Calculated properties

Formula  Space group  Theory  Result  lab value
HgPdC2N2  I4/mmm  DFT-LDA  crystal density 6.54 g/cc; DOS at EF 0.07 per eV per atom  -
TlNO2  Cmc21  r²SCAN  crystal density 5.90 g/cc; cohesive energy (E_coh) 3.57 eV/atom  TlNO2 (CsCl type, Pm-3m): density 5.7 g/cm³ (single crystal, displacement in xylene)
MnZrSi  Pnma  r²SCAN  crystal density 5.94 g/cc; decomposition energy (negative if stable) -78 meV atom⁻¹; cohesive energy (E_coh) 5.30 eV/atom; DOS at EF 0.24 per eV per atom  -
CrCsTe2  P63/mmc  r²SCAN  crystal density 5.56 g/cc; decomposition energy (negative if stable) -5 meV atom⁻¹; cohesive energy (E_coh) 2.97 eV/atom  -
Co5Lu  P6/mmm  r²SCAN  crystal density 9.72 g/cc; decomposition energy (negative if stable) 30 meV atom⁻¹; cohesive energy (E_coh) 4.76 eV/atom; DOS at EF 1.29 per eV per atom  -
heazlewoodite (Ni3S2)  -  r²SCAN  crystal density 6.07 g/cc; decomposition energy (negative if stable) -47 meV atom⁻¹; cohesive energy (E_coh) 4.41 eV/atom; DOS at EF 0.40 per eV per atom  density 5.82 g/cm³ (heazlewoodite), cohesive energy 4.3 eV per atom
SnNiSr7  I4/mmm  r²SCAN  crystal density 3.25 g/cc; cohesive energy (E_coh) 2.35 eV/atom; DOS at EF 0.61 per eV per atom  -
CsCu2I3  Cmcm  r2SCAN+rVV10  crystal density 5.23 g/cc; decomposition energy (negative if stable) 6 meV atom⁻¹; cohesive energy (E_coh) 2.96 eV/atom  density 5.01 g/cm³ (single crystal)
GaCo2Mn5  Pmn21  r²SCAN  crystal density 7.32 g/cc; cohesive energy (E_coh) 3.64 eV/atom; DOS at EF 0.46 per eV per atom  -
Rb2FeI4  P21  r2SCAN+rVV10  crystal density 4.12 g/cc; decomposition energy (negative if stable) -1 meV atom⁻¹; cohesive energy (E_coh) 2.90 eV/atom  -
V2OF2  P-3m1  r2SCAN+U  crystal density 4.50 g/cc; decomposition energy (negative if stable) 67 meV atom⁻¹  -
AgTlRb2Br6  Fm-3m  r²SCAN  crystal density 4.70 g/cc; decomposition energy (negative if stable) -2 meV atom⁻¹; cohesive energy (E_coh) 2.61 eV/atom; DOS at EF 0.14 per eV per atom  -